{"formula": "NaTaO3", "sg": "Im-3", "xc": "PET-MAD, harmonic (on a structure that the potential relaxed and DFT didn't)", "upper edge divided by lower edge of the lowest-frequency gap in the phonon spectrum computed with a machine-learning force field (1 without a gap)": 1.1, "zero-point energy from a machine-learned potential [meV/atom]": 57.4, "vibrational contribution to the entropy at T = 298 K (ML potential) [J/(mol K)]": 118.5, "harmonic vibrational heat capacity at T = 298 K using a machine-learning force field (MLFF) [J/(mol K)]": 101.0}
{"formula": "Ga4PAs3", "sg": "P-43m", "xc": "PET-OMAD-S (machine-learned potential)", "lowest zone-centre optic mode frequency (negative when imaginary) [cm⁻¹]": 70.20, "directionally averaged linear coefficient of thermal expansion (CTE) at room temperature [ppm/°C]": 6.079, "macroscopic Grüneisen parameter at room temperature": 0.710, "heat capacity Cp at room temperature [J/(mol K)]": 184.80, "S(298.15 K) [J/(mol K)]": 256.16}